Simulation summary

compound & symmetry & theory & remark & result \\
\hline
B3Ir5NiZn6 & Cmcm & GGA-PBE & - & total spin moment 0.00 μB per formula unit \\
AsBaCaSb & P2_12_12_1 & r²SCAN & - & magnetic moment 0.00 μB per formula unit \\
F6NiSn & R-3 & r²SCAN & - & magnetic moment 0.00 μB/formula unit \\
Au4In4K & I4/m & r2SCAN+rVV10 & - & magnetic moment 0.00 μB/formula unit \\
La5Pb3C & P63/mcm & r²SCAN & the magnetic order is undecided & magnetic moment 1.10 μB/formula unit \\
CrRh4 & I4/m & AM05+SOC & - & magnetic moment 1.56 μB/formula unit \\
Co2Hg2Ta3 & I4/mmm & r²SCAN & - & total magnetization 0.00 μB per formula unit \\
BaBiNa & Pnma & HSE06+D3 & - & net magnetisation per formula unit 0.00 μB \\
Co3FeMnNi3 & P4mm & GGA-PBE & another spin order may be lower & magnetic moment 12.17 μB/formula unit \\
Br5CrLi2O & Cm & PBEsol+U & another spin order may be lower & total magnetic moment 1.00 μB/formula unit \\
BMoRe & P4/mbm & GGA-PBE & - & total magnetization 0.00 μB per formula unit \\
C2MgMnO6 & R-3 & GGA-PBE & other calculations of this phase find no net moment & magnetic moment 5.0 μB per formula unit \\
B2 CoTi & - & GGA-PBEsol & - & total spin moment per formula unit 0.79 μB \\
Se3Zr & P2_1/m & rev-vdW-DF2 & - & magnetic moment 0.00 μB/formula unit \\
Cd5N3Ti4 & R-3m & r²SCAN & - & net magnetic moment 0.00 μB per formula unit \\
MnO2Sr & Pnma & r2SCAN+U & - & total spin moment 0.00 μB per formula unit \\
KO2V & I-42d & GGA-PBEsol & - & total spin moment per formula unit 2.0 μB \\
CuFeBr4 & P-42c & r2SCAN+U+rVV10 & - & magnetic moment 0.00 μB/formula unit \\
CoEu2Fe2Ge5 & Ibam & PBE+U & another spin order may be lower & total spin moment per formula unit 11.84 μB \\
B12CuLa4Mn3Si4 & C222 & r²SCAN & - & total magnetic moment per formula unit 0.00 μB \\
AgAlBaHgS4 & I-4 & HSE & - & net magnetic moment 0.00 μB per formula unit \\
OsBe2 & P-62m & GGA-PBE & - & total magnetic moment 0.00 μB per formula unit \\
Au4Sn4Sr3 & Immm & r²SCAN & - & magnetic moment per formula unit 0.00 μB \\
Zr2VCu3 & R-3m & AM05 & another spin order may be lower & net magnetic moment 0.57 μB/formula unit \\
C2HfTa3 & P-3m1 & r²SCAN & - & magnetic moment 0.00 μB/formula unit \\
O3RbV & Pbcm & GGA-PBE & - & magnetic moment 0.00 μB per formula unit \\
GaO3V & Cmcm & BEEF-vdW & not the ground state & net magnetisation per formula unit 2.0 μB \\
(C2N4Cl2)(Cl2) & P-1 & rev-vdW-DF2 & - & total spin moment per formula unit 0.00 μB \\
ScVF6 & Fm-3m & LDA+U & other calculations of this phase find no net moment & magnetic moment 2.0 μB/formula unit \\
RbRhTeO6 & P312 & r²SCAN & - & net magnetic moment 0.00 μB/formula unit \\
N2NiOSr3 & P4/mmm & GGA-PBEsol & not the ground state & magnetic moment 1.84 μB/formula unit \\
Cu15Sn4 & I-43d & r²SCAN & - & net magnetic moment 0.00 μB/formula unit \\